## Y3Mg4Cu4 in Immm
r²SCAN results
bare Drude plasma energy: 4.14 eV
minimum unscreened ħω_p over polarizations: 3.67 eV
lowest plasmon frequency: 12.05 eV
−Re(ε)/Im(ε) at a wavelength of 633 nm: 0.60
percentage of solar radiation absorbed by an opaque slab: 31 %
daylight transmission at 10 nm thickness: 31 %

## Ti4RhIr2 in R-3m
r²SCAN results
bare Drude plasma energy: 3.81 eV
lowest plasmon frequency: 12.59 eV
percentage of solar radiation absorbed by an opaque slab: 46 %
daylight transmission at 10 nm thickness: 24 %
width of the photon-energy range with hyperbolic dispersion: 0.00 eV
average imaginary part of the interband relative permittivity (800–2500 nm): 28

## Ta5Sb4 in I4/m
r²SCAN results
bare Drude plasma energy: 2.89 eV
minimum unscreened ħω_p over polarizations: 2.77 eV
lowest plasmon frequency: 19.38 eV
percentage of solar radiation absorbed by an opaque slab: 47 %
daylight transmission at 10 nm thickness: 26 %
width of the photon-energy range with hyperbolic dispersion: 0.00 eV

## La4Pd2In5 in P2/m
r²SCAN results
bare Drude plasma energy: 3.20 eV
minimum unscreened ħω_p over polarizations: 2.64 eV
lowest plasmon frequency: 11.53 eV
−Re(ε)/Im(ε) at a wavelength of 633 nm: 0.30
percentage of solar radiation absorbed by an opaque slab: 40 %
daylight transmission at 10 nm thickness: 30 %

## Sc5RhAl4 in P4/mmm
r²SCAN results
bare Drude plasma energy: 3.42 eV
minimum unscreened ħω_p over polarizations: 2.57 eV
lowest plasmon frequency: 14.31 eV
−Re(ε)/Im(ε) at a wavelength of 633 nm: 0.05
percentage of solar radiation absorbed by an opaque slab: 44 %
daylight transmission at 10 nm thickness: 19 %

## Pd9Cu2Sb in P4/mmm
r²SCAN results
bare Drude plasma energy: 3.28 eV
minimum unscreened ħω_p over polarizations: 3.09 eV
−Re(ε)/Im(ε) at a wavelength of 633 nm: 0.56
percentage of solar radiation absorbed by an opaque slab: 31 %
daylight transmission at 10 nm thickness: 23 %
width of the photon-energy range with hyperbolic dispersion: 0.00 eV

## Sc5AgGa2 in I4/mcm
r²SCAN results
bare Drude plasma energy: 1.64 eV
minimum unscreened ħω_p over polarizations: 1.46 eV
lowest plasmon frequency: 13.43 eV
−Re(ε)/Im(ε) at a wavelength of 633 nm: 0.55
percentage of solar radiation absorbed by an opaque slab: 43 %
daylight transmission at 10 nm thickness: 45 %

## Y2RuPdAl4 in Amm2
r²SCAN results
bare Drude plasma energy: 3.65 eV
minimum unscreened ħω_p over polarizations: 3.17 eV
lowest plasmon frequency: 15.20 eV
−Re(ε)/Im(ε) at a wavelength of 633 nm: 0.17
percentage of solar radiation absorbed by an opaque slab: 42 %
daylight transmission at 10 nm thickness: 29 %

## D022 TaPd3
r²SCAN results
bare Drude plasma energy: 4.55 eV
minimum unscreened ħω_p over polarizations: 4.05 eV
lowest plasmon frequency: 9.96 eV
onset of interband transitions: 0.49 eV
percentage of solar radiation absorbed by an opaque slab: 47 %
daylight transmission at 10 nm thickness: 16 %

## Cu6Au8Ga in R-3
r²SCAN results
bare Drude plasma energy: 6.41 eV
minimum unscreened ħω_p over polarizations: 5.75 eV
−Re(ε)/Im(ε) at a wavelength of 633 nm: 1.7
percentage of solar radiation absorbed by an opaque slab: 21 %
daylight transmission at 10 nm thickness: 39 %
width of the photon-energy range with hyperbolic dispersion: 0.00 eV

## ZrTi3Au4 in P4mm
r²SCAN results
bare Drude plasma energy: 3.75 eV
minimum unscreened ħω_p over polarizations: 3.01 eV
lowest plasmon frequency: 12.78 eV
percentage of solar radiation absorbed by an opaque slab: 44 %
daylight transmission at 10 nm thickness: 20 %
width of the photon-energy range with hyperbolic dispersion: 0.00 eV

## K3In2Bi2 in Immm
r2SCAN+rVV10 results
bare Drude plasma energy: 1.76 eV
minimum unscreened ħω_p over polarizations: 0.82 eV
lowest plasmon frequency: 1.00 eV
onset of interband transitions: 2.13 eV
width of the transparency window above the plasmon: 1.13 eV
percentage of solar radiation absorbed by an opaque slab: 66 %